| Crystal | Symmetry | System | Functional | Remark | Result |
|---|---|---|---|---|---|
| stannite Cu2CoGeS4 | - | - | PBEsol+DMFT at 600 K, paramagnetic | - | largest instantaneous local moment along one axis by DMFT 2.85 μB; paramagnet's largest lasting local moment along one axis by DMFT 2.80 μB; gap of the paramagnet by DMFT 1.2 eV |
| Nb5GaSi2 | I4/mcm | - | r2SCAN | - | field gradient Vzz (Ga) 1.75 ×10²¹ V/m²; field gradient's asymmetry (Ga) 0.00; quadrupole coupling size (Ga) 7.24 MHz; highest NQR line (Ga) 3.62 MHz; field gradient Vzz (Si) 2.26 ×10²¹ V/m²; field gradient's asymmetry (Si) 0.36 |
| rhombohedral NaLi2SbBr6 | R3 | - | HSE06 | - | computed band gap 3.75 eV |
| orthorhombic Sr2Mn2O5 | Pbam | (0 1 0) surface, a half-occupied layer of O termination above O and Mn, from the bulk band edges | r2SCAN+U | - | surface electron affinity 3.72 eV |
| monoclinic Ba7SrPt3 | Cm | - | r2SCAN+rVV10 | - | field gradient Vzz (Sr) 1.23 ×10²¹ V/m²; field gradient's asymmetry (Sr) 0.29; quadrupole coupling size (Sr) 9.06 MHz; highest NQR line (Sr) 1.50 MHz |
| triclinic Pr2(C2O4)(HPO3)2·4H2O | P-1 | - | r2SCAN | The zero-point shift is larger than 1.5 eV, far beyond any that we have tested, so it's doubtful; By 300 K the gap moves by over half of itself, which is too much for a theory of second order | Frohlich mass (hole) 25 m_e; Frohlich mass (electron) 16 m_e |
| monoclinic Sr2YbNbO6 | P2_1/c | - | r2SCAN | - | density 6.45 g/cm³ |
| monolayer PtO2 stacked on monolayer WSi2N4 | - | - | r2SCAN+rVV10 | - | binding energy 20.42 meV/Å²; spacing 2.839 Å; interface dipole 0.16 eV |
| YAl2Sn | P4/mmm | 119Sn Mössbauer spectrum | r2SCAN | - | isomer shift against CaSnO3 or SnO2 (Sn) 2.02 mm/s; quadrupole splitting (Sn) -1.37 mm/s; field gradient Vzz (Sn) 16.6 ×10²¹ V/m²; field gradient's asymmetry (Sn) 0.00 |
| triclinic CsK2TiBr6 | P1 | - | r2SCAN+U+rVV10 | - | energy above hull 77 meV/atom; density 3.25 g/cm³ |
| ZnO | P3m1 | - | r2SCAN | - | rms displacement at 298 K (Zn, c) 0.090 Å; rms displacement at 298 K (Zn, perpendicular to c) 0.088 Å; rms displacement at 298 K (O, c) 0.087 Å; rms displacement at 298 K (O, perpendicular to c) 0.085 Å |
| monoclinic PuO2(SeO3) | P2_1/m | - | r2SCAN+rVV10 | - | net magnetic moment 0.29 μB per atom |
| cubic NiRhZnAl | F-43m | - | r2SCAN | - | bulk modulus 189 GPa |
| interface between amorphous Hf0.7Tb0.3O1.85 and GaN | - | - | r2SCAN with hybrid band edges | a learned potential made the glass; 4f levels left out | hole barrier 1.134 eV |
| A15 V3Ga | Pm-3n | - | r2SCAN+SOC | - | orbital moments (spins along [1 −1 −1], V) -0.019 μB; orbital moments (spins along [110], V) -0.020 μB |
| rhombohedral NbZn4 | R-3m | - | PET-OMat-S (machine-learned potential) | - | elastic constant C11 85.18 GPa; elastic constant C12 119.1 GPa; elastic constant C13 41.48 GPa; elastic constant C33 169.9 GPa; elastic constant C44 2.22 GPa |